Computed values

formula	symmetry	method	result
orthorhombic MgSiN₂	-	DFT (r2SCAN)	electron Frohlich coupling 0.875; electron polaron binding 92 meV; electron polaron mass 0.43 m_e; hole Frohlich coupling 1.92; hole polaron binding 206 meV; hole polaron mass 2.5 m_e
SrGa₄O₇ (strontium gallium oxide)	Pmn2₁	DFT (r2SCAN)	electron Frohlich coupling 2.78; electron polaron binding 116 meV; electron polaron mass 0.63 m_e; mean longitudinal polar phonon 40 meV
CaAl₂O(BO₃)₂	R3̄c	DFT (r2SCAN)	electron Frohlich coupling 2.78; electron polaron binding 187 meV; electron polaron mass 0.97 m_e; hole Frohlich coupling 10.6; mean longitudinal polar phonon 65 meV
BaYAgS₃ (barium yttrium silver sulfide)	P2₁/m	r2SCAN+rVV10 and r2SCAN	electron Frohlich coupling 1.54; electron polaron binding 52 meV; electron polaron mass 0.67 m_e; hole Frohlich coupling 2.44; hole polaron binding 83 meV; hole polaron mass 2.0 m_e
Ca₄SbPO	I4mm	DFT (r2SCAN)	electron Frohlich coupling 1.05; electron polaron binding 36 meV; electron polaron mass 0.36 m_e; hole Frohlich coupling 1.36; hole polaron binding 47 meV; hole polaron mass 0.65 m_e
AgAlSiO₄	I4̄	DFT (r2SCAN)	electron Frohlich coupling 2.23; electron polaron binding 127 meV; electron polaron mass 0.72 m_e; hole Frohlich coupling 8.06; mean longitudinal polar phonon 55 meV
BaY2MgO5	Immm	DFT (r2SCAN)	electron Frohlich coupling 2.90; electron polaron binding 171 meV; electron polaron mass 1.4 m_e; mean longitudinal polar phonon 57 meV
6H-CdI₂	P3m1	r2SCAN+rVV10 and r2SCAN	electron Frohlich coupling 2.19; electron polaron binding 36 meV; electron polaron mass 0.87 m_e; hole Frohlich coupling 2.92; hole polaron binding 48 meV; mean longitudinal polar phonon 16 meV